DFT results

tetragonal BaPt4Sn2 [I4/mcm] by r2SCAN => Re ε_r at 633 nm wavelength 2.2, imaginary permittivity ε″ at 633 nm 13
monoclinic CaAgScS3 [P21/m], Zr at the Sc position, defect formation energy minimized over growth conditions by r2SCAN with HSE06 band edges => energy of formation for net charge +1 with the electron chemical potential at the VBM -0.29 eV, energy of formation for net charge 0 with the electron chemical potential at the VBM 1.25 eV
tetragonal Fe3AsN [I4/mcm] by r2SCAN => calculated bandgap energy 0.0 eV
orthorhombic MnBAsO [Pmc21], external pressure of 6 GPa by HSE06 => largest atomic spin magnetic moment 3.980 Bohr magnetons
monoclinic OsPS [P21/c] by r2SCAN => single-axis rms displacement u_rms (Os, 0 K) 0.024 Å, single-axis rms displacement u_rms (P, 0 K) 0.040 Å, single-axis rms displacement u_rms (S, 0 K) 0.039 Å
tetragonal RhNi3Cu4 [I4/mmm] by r2SCAN+rVV10 => calculated bandgap energy 0.0 eV
Ba2HgIn3 [Cm] by r2SCAN => rigidity modulus 22 GPa, E 55 GPa
orthorhombic RaCeS3 [Pnma] by r2SCAN+rVV10 => hull distance 0.0 meV atom⁻¹, energy of cohesion 5.25 eV per atom, volumetric mass density 5.28 g/cm3, E_form (SOC) -2.206 eV per atom
cubic Mg6MnSe8 [Fm-3m] by r2SCAN => largest sphere-integrated spin magnetisation 3.37 Bohr magnetons
cubic calcium boride [Pm-3m], holes by HSE06+SOC => maximum PF/τ at 300 K 13 ×10¹⁰ W/(m K² s), maximum PF/τ at 600 K 38 ×10¹⁰ W/(m K² s), maximum PF/τ at 900 K 71 ×10¹⁰ W/(m K² s)
hexagonal elemental nitrogen [P63/mmc], external pressure of 1.5 GPa by PBEsol+D3(BJ) => lowest q = 0 optical phonon frequency ν_opt (minus sign if imaginary) -71.25 cm^-1
Zr2Fe3Al [P63/mmc], double counting: fixed, kelvin: 600 by r2SCAN+DMFT at 600 K with a fixed double counting, paramagnetic => DMFT-calculated electronic gap of the paramagnet 0.0 eV